Q: What does DFT-r2SCAN give for clinopyroxene CaZnGe₂O₆?
A: The magnitude of the Zn quadrupole coupling constant is 2.23 MHz, the highest ν_NQR(Zn) is 0.613 MHz, the electric field gradient Vzz at Ge is -11.2 ×10²¹ V/m², the η of the EFG at Ge is 0.62, the magnitude of the Ge quadrupole coupling constant is 53.0 MHz and the highest ν_NQR(Ge) is 8.56 MHz.

Task: estimate the DFT-r2SCAN result for Ru2AlSn (space group P4/mmm).
Answer: magnitude of the Al quadrupole coupling constant 1.89 MHz, highest ν_NQR(Al) 0.567 MHz, electric field gradient Vzz at Sn 3.09 ×10²¹ V/m² and η of the EFG at Sn 0.00

Q: What does DFT-r2SCAN give for ScHf₂ZrAs₄ (space group P2/m)?
A: The magnitude of the Zr quadrupole coupling constant is 4.11 MHz and the highest ν_NQR(Zr) is 1.13 MHz.

Q: What does DFT-r2SCAN give for FeGeOS (space group Pca2₁)?
A: The magnitude of the S quadrupole coupling constant is 6.94 MHz and the highest ν_NQR(S) is 3.53 MHz.